DFT results

PET-MAD-S 1.6+D3(BJ) (machine-learned potential) predicts that C3H9ClSn (P21/m) has a unit cell volume (28 atoms) of 330.2 Å³ and a volume per atom of 11.79 Å³. optB88-vdW predicts that hexagonal barium strontium zirconium telluride (BaSrZr2Te6) (P-6m2) has a cell volume of 348.2 Å³ and a number of formula units Z of 1. MACE-MPA-0 (machine-learned potential) predicts that cubic CeOTe (F-43m) has a conventional cell volume (Z = 4) of 315.1 Å³ and a volume per atom of 26.26 Å³. DFT (PBE) gives orthorhombic tantalum hafnium titanium silicide (Ta3Hf3Ti2Si8) (Pmm2) a unit cell volume of 263.1 Å³ and a number of formula units Z of 1.